First-principles data

r2SCAN+U predicts that Bi4Ti3O12 (bismuth titanate) [R-3, #148] has a net moment per formula unit of 0.00 μB.

PBE predicts that tungsten manganese boride (WMnB) [Pnma, #62] has a net moment per formula unit of 1.51 μB.

r²SCAN gives Pd2InTe [P-6m2] a net moment per formula unit of 0.00 μB.

HSE06 gives potassium lanthanum telluride (KLaTe2) [R-3m, #166] a net moment per formula unit of 0.00 μB.

r2SCAN+U predicts that lithium uranium oxide (Li4UO5) [I4/m, #87] has a net moment per formula unit of 0.00 μB.

r²SCAN gives the Co-Al compound Co17Al15 [Fm-3m, #225] a net moment per formula unit of 0.00 μB.

r²SCAN predicts that LaSbTe [Pnma, #62] has a net moment per formula unit of 0.00 μB.

PBEsol+SOC gives TiAg3 [P63/mmc] (remark: other calculations of this phase find no net moment) a net moment per formula unit of 0.92 μB.

r²SCAN gives CaAl2ThO6 [Pmn21] a net moment per formula unit of 0.00 μB.

r²SCAN predicts that Sr2Mn4GeP3 [C2/m] has a net moment per formula unit of 0.00 μB.